r2SCAN+rVV10 with HSE06 band edges run on CdAlAsSe (space group R3m), interstitial H, in the growth that favours it most finished: formation energy at the VBM for charge state +1 = 0.61 eV, formation energy at the VBM for charge state 0 = 2.54 eV, formation energy at the VBM for charge state -1 = 3.17 eV
r2SCAN with HSE06 band edges run on La4Zr3O12 (space group P1), N on O's site, site 1a at 0.66 0.49 0.18, in the growth that favours it most finished: formation energy at the VBM for charge state +3 = -4.27 eV, formation energy at the VBM for charge state +2 = -3.08 eV, formation energy at the VBM for charge state 0 = 1.85 eV, formation energy at the VBM for charge state -1 = 3.80 eV